Calculations on Co2FeRuS5 (space group C2/m) with r²SCAN+rVV10 yield a unit-cell volume (Z = 4) of 595.4 Å³.
With HSE06, we obtain for tetragonal Ti₃W₅ (space group P4̄m2) a volume of the unit cell (8 atoms) of 128.4 Å³.
With PET-OMat-S (machine-learned potential), we obtain for V2MnSi (space group Fm-3m) a cell volume V (16 atoms) of 200.4 Å³ and a volume per atom of 12.52 Å³.
Calculations on orthorhombic SnAl₄Te₇ (space group Pmn2₁) with r²SCAN+rVV10 yield a volume of the conventional unit cell (24 atoms) of 814.1 Å³.
With PBEsol, we obtain for tetragonal GaCd₂LiS₄ (space group I4̄2m) a cell volume V (16 atoms) of 355.3 Å³.
Calculations on rhombohedral W₃Mo (space group R3̄m) with r2SCAN yield a cell volume V (hexagonal axes) of 190.1 Å³, a number of atoms in the cell of 12 and a volume per atom of 15.84 Å³.
With OFR2, we obtain for GeSi7C2 (space group R3m) a cell volume V (hexagonal axes) of 490.2 Å³ and a number of formula units Z of 3.
Calculations on tetragonal SnMnLaH (space group P4/nmm) with r²SCAN+rVV10 yield a volume of the conventional unit cell of 157.4 Å³ and a number of atoms in the cell of 8.
With AM05, we obtain for tetragonal Pt₂Ta₅Ti (space group P4̄m2) a unit-cell volume (Z = 1) of 132.8 Å³.
Calculations on In4P3Sb (space group I-42m) with PET-OMAD-S (machine-learned potential) yield a conventional cell volume (16 atoms) of 438.5 Å³.
With PBEsol, we obtain for GaY2ScN4 (space group Cm) a cell volume of 201.1 Å³ and a number of atoms in the cell of 16.
With r2SCAN, we obtain for hexagonal YTeF (space group P6₃/mmc) a cell volume (12 atoms) of 294.6 Å³.